{"formula": "InSnP", "sg": "I4mm", "xc": "SCAN+rVV10", "DOS near EF (about ±0.2 eV) [states/eV per atom]": 0.446, "average band velocity magnitude at EF [10⁵ m/s]": 9.556}
{"formula": "MoCu3", "sg": "Pmmn, no. 59", "case": "keeping the MoNi3 lattice", "xc": "optPBE-vdW", "DOS near EF (about ±0.2 eV) [states/eV per atom]": 0.885}
{"formula": "Sc2RuIn", "sg": "P4/mmm, no. 123", "case": "under an applied pressure of 1 GPa", "xc": "r²SCAN-L", "DOS near EF (about ±0.2 eV) [states/eV per atom]": 0.354, "average band velocity magnitude at EF [10⁵ m/s]": 5.779}
{"formula": "ZrHfZn4", "sg": "F-43m", "xc": "DFT (LDA)", "DOS near EF (about ±0.2 eV) [states/eV per atom]": 1.168}